Calculated properties

Formula  Symmetry  Functional  Result  experiment
CdKP$_7$  P321, No. 150  DFT-r2SCAN  formation energy per atom -0.25 eV atom⁻¹  -
rubidium nickel fluoride  P6$_3$/mmc, No. 194  r²SCAN+U  maximum local moment m$_{max}$ 1.74 μ_B; saturation magnetisation μ_0M_s 0.00 T; ferromagnetic stabilization energy relative to the lowest competing magnetic order -33 meV per magnetic atom  RbNiF3 (6H hexagonal perovskite, P63/mmc): saturation moment per atom 0.152 μB (4.2 K)